Within HSE, CaZnVF6 (space group P-31c, no. 163) is found to have a calculated smallest direct gap of 3.10 eV.
Na3LaU2Se6 (space group C2/m) was studied in HSE, where its calculated smallest direct gap equals 0.91 eV.
RbCuO2 (space group Cmcm, no. 63) was studied in r2SCAN+U, where its calculated smallest direct gap equals 1.92 eV.
C6H19N4O7P (space group P21) was studied in HSE, where its calculated smallest direct gap equals 6.83 eV and its calculated band gap including spin-orbit coupling equals 6.81 eV.
Within HSE, BaCa3(CO3)4 (space group R32, no. 155) is found to have a calculated smallest direct gap of 6.76 eV and a calculated band gap including spin-orbit coupling of 6.72 eV.
Ca2HfGeO6 (space group Cmc21, no. 36) was studied in HSE, where its calculated smallest direct gap equals 5.35 eV and its calculated band gap including spin-orbit coupling equals 5.35 eV.
Within r2SCANh, Ag2MgGeSe4 (space group I-4, no. 82) is found to have a calculated smallest direct gap of 1.62 eV, a calculated band gap including spin-orbit coupling of 1.58 eV, a D_calc of 5.06 g/cc and an energy relative to competing phases of 8 meV atom⁻¹.
Within HSE, Ca4Cu5O10 (space group Cmme, no. 67) is found to have a calculated smallest direct gap of 1.88 eV.
Within HSE, NaBiWO4(SO4) (space group I-4, no. 82) is found to have a calculated smallest direct gap of 5.23 eV, a calculated band gap including spin-orbit coupling of 4.18 eV and a calculated spin-orbit-corrected direct band-gap energy of 4.29 eV.
Within HSE, KNpCl5 (space group C2/c, no. 15) is found to have a calculated smallest direct gap of 3.36 eV.
Zn3BeAlAsS4 (space group P21) was studied in HSE, where its calculated smallest direct gap equals 3.60 eV.
C11H17N5O5 (space group C2, no. 5) was studied in r2SCAN+rVV10, where its calculated smallest direct gap equals 3.27 eV.
Within HSE, Zr3Pd4Bi2Sb2 (space group I-42m, no. 121) is found to have a calculated smallest direct gap of 1.32 eV, a calculated band gap including spin-orbit coupling of 0.77 eV and a calculated spin-orbit-corrected direct band-gap energy of 1.14 eV.
Within HSE, Hf9Zr5Ge2O32 (space group P1, no. 1) is found to have a calculated smallest direct gap of 5.70 eV, a calculated band gap including spin-orbit coupling of 5.68 eV, a D_calc of 8.55 g/cc and an energy relative to competing phases of 28 meV atom⁻¹.
Within HSE, BaTmCuS3 (space group Pnma, no. 62) (remark: 4f levels left out) is found to have a calculated smallest direct gap of 1.80 eV and a calculated band gap including spin-orbit coupling of 1.79 eV.
Within HSE, C10H8N2O5 (space group Ima2, no. 46) is found to have a calculated smallest direct gap of 2.10 eV and a calculated band gap including spin-orbit coupling of 2.10 eV.